Q: What does PET-OMAD-S (machine-learned potential) give for In3Ag2Co2Sb3 (space group P3m1)?
A: The unit-cell volume (10 atoms) is 207.1 Å³ and the volume per atom is 20.71 Å³.

Task: estimate the DFT (PBEsol) result for BiTe (space group Fm-3m).
Answer: unit cell volume (8 atoms) 261.6 Å³

Task: estimate the MS2 result for BeNaSb (space group #194).
Answer: unit cell volume (6 atoms) 137.0 Å³

Task: estimate the MACE-MPA-0 (machine-learned potential) result for TlBaO3 (space group #221).
Answer: unit cell volume 83.30 Å³, number of atoms in the cell 5 and volume per atom 16.66 Å³

Q: What does r2SCAN meta-GGA give for Pd8Ru (space group #139)?
A: The unit cell volume (Z = 2) is 269.3 Å³.

Task: estimate the DFT-LDA result for hcp Ba (space group P63/mmc).
Answer: volume of the conventional unit cell 106.1 Å³ and number of atoms in the cell 2

Q: What does r2SCAN meta-GGA give for SnBeNa2S4 (space group #121)?
A: The conventional cell volume is 321.3 Å³ and the number of formula units Z is 2.

Task: estimate the r2SCAN+rVV10 result for Cd14TiTe16 (space group P-42m).
Answer: unit cell volume 1073 Å³, number of atoms in the cell 31 and volume per atom 34.61 Å³

Task: estimate the r2SCAN+U result for LiCo2F5 (space group I41/amd).
Answer: conventional cell volume 415.7 Å³, number of formula units Z 4 and volume per atom 12.99 Å³

Task: estimate the PET-OMAD-S (machine-learned potential) result for YRbS2 (space group #166).
Answer: unit cell volume (hexagonal axes) 316.6 Å³ and number of formula units Z 3

Task: estimate the r2SCAN meta-GGA result for GaYO3 (space group #161).
Answer: conventional cell volume (hexagonal axes, Z = 6) 337.8 Å³

Task: estimate the r2SCAN+rVV10 result for AgAlP2S6 (space group Fdd2).
Answer: conventional cell volume (80 atoms) 1724 Å³

Task: estimate the r2SCAN+rVV10 result for TbRbS2 (space group #166).
Answer: unit cell volume (hexagonal axes) 326.0 Å³, number of formula units Z 3 and volume per atom 27.17 Å³

Task: estimate the r2SCAN meta-GGA result for alpha-BaHfP2O8.
Answer: volume of the unit cell 357.6 Å³, number of atoms in the cell 24 and volume per atom 14.90 Å³

Task: estimate the BEEF-vdW result for Al5Ni3PtIr (space group #99).
Answer: cell volume V 130.6 Å³ and number of atoms in the cell 10

Task: estimate the DFT (PBEsol) result for Y2LaPS2 (space group #1).
Answer: volume of the conventional unit cell (12 atoms) 268.4 Å³ and volume per atom 22.36 Å³

Q: What does r2SCAN meta-GGA give for VAg2LiO4 (space group #82)?
A: The unit cell volume is 210.1 Å³ and the number of atoms in the cell is 16.

Q: What does r2SCAN meta-GGA give for aluminum antimonate (space group #109)?
A: The unit cell volume (24 atoms) is 245.3 Å³.

Q: What does DFT (PBE) give for SnNa2MgSe4 (space group #12)?
A: The unit cell volume is 386.8 Å³, the number of formula units Z is 2 and the volume per atom is 24.17 Å³.

Task: estimate the MACE-MPA-0 (machine-learned potential) result for Mn6V3NbTa2 (space group #65).
Answer: volume of the conventional unit cell (Z = 2) 316.5 Å³

Task: estimate the r2SCAN+rVV10 result for CuRh2Mg3 (space group #65).
Answer: unit cell volume 175.6 Å³ and number of formula units Z 2

Q: What does MACE-MPA-0 (machine-learned potential) give for Ga4AuAgPt2 (space group #6)?
A: The conventional cell volume is 140.3 Å³ and the number of formula units Z is 1.

Task: estimate the r2SCAN meta-GGA result for InRuSc (space group #107).
Answer: cell volume 108.5 Å³ and number of atoms in the cell 6

Q: What does rev-vdW-DF2 give for SnGeSe2 (space group #31)?
A: The unit-cell volume is 202.7 Å³ and the number of formula units Z is 2.